Computed values

We ran DFT (PBEsol) on MgGa3 (Pm-3m) and found that its lowest zone-center optical phonon frequency (negative if imaginary) is 97.03 cm^-1, its mean coefficient of linear thermal expansion at T = 300 K is 26.53 ×10⁻⁶ K⁻¹, its mode-averaged Grüneisen parameter at T = 300 K is 2.047, its Cp (300 K) is 102.04 J/(mol K) and its third-law entropy at 298.15 K is 165.08 J/(mol K). We ran DFT (r2SCAN) on CdB2GeO6 (R-3, #148) and found that its lowest zone-center optical phonon frequency (negative if imaginary) is 144.7 cm^-1, its mean coefficient of linear thermal expansion at T = 300 K is 5.832 ×10⁻⁶ K⁻¹, its mode-averaged Grüneisen parameter at T = 300 K is 1.045, its Cp (300 K) is 154.4 J/(mol K) and its third-law entropy at 298.15 K is 140.0 J/(mol K). We ran DFT (PBEsol) on HfSn2GeO8 (Cmmm, #65) and found that its lowest zone-center optical phonon frequency (negative if imaginary) is 89.17 cm^-1, its average ε∞ is 4.600, its mean coefficient of linear thermal expansion at T = 300 K is 3.338 ×10⁻⁶ K⁻¹, its mode-averaged Grüneisen parameter at T = 300 K is 0.753, its Cp (300 K) is 225.5 J/(mol K) and its third-law entropy at 298.15 K is 218.3 J/(mol K). When In2AsSb (P-4m2, #115) is calculated with PET-OMAD-S (machine-learned potential), the lowest zone-center optical phonon frequency (negative if imaginary) is 43.49 cm^-1, the mean coefficient of linear thermal expansion at T = 300 K is 3.578 ×10⁻⁶ K⁻¹, the mode-averaged Grüneisen parameter at T = 300 K is 0.383, the Cp (300 K) is 96.20 J/(mol K) and the third-law entropy at 298.15 K is 168.48 J/(mol K). We ran DFT (PBEsol) on Ta3W (P4/mmm, #123) and found that its lowest zone-center optical phonon frequency (negative if imaginary) is 118.9 cm^-1, its mean coefficient of linear thermal expansion at T = 300 K is 5.936 ×10⁻⁶ K⁻¹, its mode-averaged Grüneisen parameter at T = 300 K is 1.738, its Cp (300 K) is 100.00 J/(mol K) and its third-law entropy at 298.15 K is 151.40 J/(mol K). We ran DFT (r2SCAN) on Pt2Mo-type MoNi2 (Immm, #71) and found that its lowest zone-center optical phonon frequency (negative if imaginary) is 156.3 cm^-1, its mean coefficient of linear thermal expansion at T = 300 K is 8.292 ×10⁻⁶ K⁻¹, its mode-averaged Grüneisen parameter at T = 300 K is 1.946, its Cp (300 K) is 71.76 J/(mol K) and its third-law entropy at 298.15 K is 86.73 J/(mol K). We ran DFT (PBEsol) on ZrSSe (Pnma) and found that its lowest zone-center optical phonon frequency (negative if imaginary) is 72.25 cm^-1, its mean coefficient of linear thermal expansion at T = 300 K is 9.663 ×10⁻⁶ K⁻¹, its mode-averaged Grüneisen parameter at T = 300 K is 1.233, its Cp (300 K) is 70.17 J/(mol K) and its third-law entropy at 298.15 K is 94.23 J/(mol K). When CoBi (P63/mmc) is calculated with DFT (PBEsol), the lowest zone-center optical phonon frequency (negative if imaginary) is 108.4 cm^-1, the mean coefficient of linear thermal expansion at T = 300 K is 12.59 ×10⁻⁶ K⁻¹, the α⊥c(300 K) is 14.98 ×10⁻⁶ K⁻¹, the c-axis coefficient of thermal expansion (CTE) at 300 K is 7.814 ×10⁻⁶ K⁻¹, the mode-averaged Grüneisen parameter at T = 300 K is 2.067 and the Cp (300 K) is 50.36 J/(mol K).